[PBE0] WO₃ (space group Cc): calculated Eg = 5.1 eV; vs measured: WO3 (P21/c): band gap = 2.8 eV (approximate)